formula; symmetry; method; remark; result
Pt₂Al; P6₃/mmc; PET-OMat-S (machine-learned potential); -; conventional cell volume (Z = 2) 90.41 Å³
GaGeInO₄; R3m; DFT-LDA; -; "volume of the unit cell (hexagonal axes) 265.3 Å³; number of formula units Z 3"
CoSb₃; Im3̄; r2SCAN meta-GGA; -; cell volume V (32 atoms) 742.7 Å³
In₃Al₃N₅P; P3m1; r2SCAN meta-GGA; -; cell volume (Z = 1) 173.1 Å³
AgCuSn; I4/mmm; DFT (PBE); -; "unit cell volume 226.9 Å³; number of formula units Z 4"
ordered Zr₀.₅Ti₀.₅Se₃; P1̄; rev-vdW-DF2; -; unit cell volume (16 atoms) 363.2 Å³
SnPtS2Se2; P3m1; r2SCAN+rVV10; -; "unit-cell volume 134.2 Å³; number of atoms in the cell 6; volume per atom 22.37 Å³"
Pd₃PtAl₃Ge; R3; r2SCAN meta-GGA; -; unit-cell volume (hexagonal axes, Z = 3) 350.2 Å³
LiCuO₂; P2₁/c; HSEsol; -; "unit cell volume (16 atoms) 140.3 Å³; volume per atom 8.770 Å³"
Mg₄BiSb₂Te; R3̄m; optB86b-vdW; -; cell volume V (hexagonal axes, Z = 6) 1399 Å³
Au4CuGa; Cmmm; r2SCAN meta-GGA; -; "unit-cell volume (Z = 2) 193.6 Å³; volume per atom 16.13 Å³"
ordered Hf₀.₅Zr₀.₅S₁.₅Te₀.₅; Pm; r2SCAN+D3(BJ); -; "unit cell volume 299.8 Å³; number of atoms in the cell 12"
GaAl4N2P3; Cm; DFT (PBEsol); -; "cell volume 325.8 Å³; number of formula units Z 2"
PbSi₇C₄Ge₄; P3m1; PET-OMAD-S (machine-learned potential); -; unit cell volume (Z = 1) 246.9 Å³
MgAg₂GeS₄; P4̄2m; DFT (PBEsol); -; unit cell volume (8 atoms) 173.7 Å³
Sr₄O₃; R3̄m; r2SCAN+rVV10; -; cell volume (hexagonal axes, 21 atoms) 440.2 Å³
MgIr2O6; P-421m; N12; -; "unit-cell volume (18 atoms) 189.4 Å³; volume per atom 10.52 Å³"
GeSi3; Fmm2; PET-OMAD-S (machine-learned potential); -; "unit cell volume 348.1 Å³; number of formula units Z 4"
ZrS₃; P2₁/m; GFN1-xTB (tight binding); doubtful: it relaxed to a cell whose proportions differ from the given one's by over 8%; volume of the unit cell (8 atoms) 151.5 Å³
ScBeCF; P63mc; r2SCAN meta-GGA; -; "cell volume 85.12 Å³; number of atoms in the cell 8"
ZnSnO3; Pnma; r2SCAN meta-GGA; -; "volume of the conventional unit cell (Z = 4) 221.1 Å³; volume per atom 11.06 Å³"
K2LaPmTe4; P2/m; r2SCAN+rVV10; -; unit cell volume (Z = 1) 299.3 Å³
GaSeCl; Pnnm; HSE06+D3; -; unit cell volume (12 atoms) 294.4 Å³
Ta2V2CN; P-3m1; r2SCAN+SOC; -; "conventional cell volume 73.11 Å³; number of formula units Z 1; volume per atom 12.19 Å³"